Calculated properties

At the r2SCAN meta-GGA level, the (010) surface of NaSe8Ti5 [C2/m, #12] (NaSe8Ti5-terminated, with NaSe8Ti5 beneath) shows a scalar surface stress ½ Tr f (positive if tensile) of -0.1 N/m.
According to r2SCAN meta-GGA, the (10-10) surface of NiAs-type rhodium monotelluride (Te-terminated, with 2 Rh beneath) has a scalar surface stress ½ Tr f (positive if tensile) of 1.2 N/m.
According to r2SCAN meta-GGA, the (20-1) surface of iron digermanide (FeGe2) [C2/m, #12] (Ge-terminated, with Ge and Fe beneath) has a scalar surface stress ½ Tr f (positive if tensile) of 1.1 N/m.
According to r2SCAN meta-GGA, the (131) surface of Mn5B6 [Cmmm] (ending in B over Mn2B2) has a scalar surface stress ½ Tr f (positive if tensile) of 4.2 N/m.
At the r2SCAN meta-GGA level, the (10-11) surface of NaYbS2 [R-3m] (ending in half a plane of S over half a plane of Yb, half a plane of S and Na) shows a scalar surface stress ½ Tr f (positive if tensile) of 0.2 N/m.
At the r2SCAN meta-GGA level, the (100) surface of Ge3IrLa [I4mm, #107] (Ge3IrLa-terminated, with Ge3IrLa beneath) shows a scalar surface stress ½ Tr f (positive if tensile) of 2.6 N/m.
At the r2SCAN meta-GGA level, the (110) surface of CsCl-type GaIr [Pm-3m, #221] (GaIr-terminated, with GaIr beneath) shows a scalar surface stress ½ Tr f (positive if tensile) of 6.5 N/m.
According to r2SCAN meta-GGA, the (011) surface of CuLaS2 [P21/c, #14] (Cu-terminated, with S beneath) has a scalar surface stress ½ Tr f (positive if tensile) of 0.7 N/m.
At the r2SCAN meta-GGA level, the (010) surface of Eu2H4Pd [Pnma, #62] (H-terminated, with Eu2PdH2 beneath) shows a scalar surface stress ½ Tr f (positive if tensile) of 0.9 N/m.
At the r2SCAN meta-GGA level, the (0001) surface of CrNb4S8 [P63/mmc, #194] (terminated by half a plane of Cr, with 4 S beneath) shows a scalar surface stress ½ Tr f (positive if tensile) of -0.5 N/m.
At the r2SCAN meta-GGA level, the (10-10) surface of CeCuPb [P63/mmc, #194] (terminated by half a plane of Ce, with CuPb beneath) shows a scalar surface stress ½ Tr f (positive if tensile) of 0.3 N/m.
At the r2SCAN meta-GGA level, the (0001) surface of Mg2Ni9Y [R-3m, #166] (terminated by half a plane of Ni, with Mg beneath) shows a scalar surface stress ½ Tr f (positive if tensile) of 1.2 N/m.